We ran DFT (r2SCAN) on CaPtZn₃ (Cmcm) and found that its formation enthalpy is -0.52 eV per atom.

When C₄H₄BrN₂O₃Rb (P2₁/c) is calculated with r²SCAN+rVV10, the formation enthalpy is -0.79 eV per atom.

We ran DFT (r2SCAN) on Mg₆Cd₃Tl (P2₁/m) and found that its formation enthalpy is -0.07 eV per atom.

We ran DFT (r2SCAN) on CaY2V2Si3O12 (I41/acd) and found that its formation enthalpy is -3.21 eV per atom.

When TiTaCN (P4/mmm) is calculated with DFT (r2SCAN), the formation enthalpy is -1.26 eV per atom.

When MnCo₃ (I4/mmm) is calculated with DFT (PBEsol) (remark: doubtful), the formation enthalpy is 0.02 eV per atom.

We ran DFT-LDA on CoPtNi3Al3 (P4mm) and found that its formation enthalpy is -0.57 eV per atom.

We ran DFT (r2SCAN) on Na2SrP4O12 (P4/nbm) and found that its formation enthalpy is -2.57 eV per atom.

In the lab, TiB (Pnma) shows a formation enthalpy of -160 kJ/mol (298 K). When TiB (Pnma) is calculated with SCAN+rVV10 (remark: doubtful: it includes the strain energy of another functional's geometry), the formation enthalpy is -0.89 eV per atom.

When CdFeF₅ (C2/c) is calculated with r²SCAN+U, the formation enthalpy is -2.55 eV per atom.

When LaPdAg (Pmma) is calculated with DFT (r2SCAN), the formation enthalpy is -0.58 eV per atom.

When a random alloy of In0.892Al0.108P (F-43m) is calculated with r²SCAN+rVV10, the formation enthalpy is -0.39 eV per atom.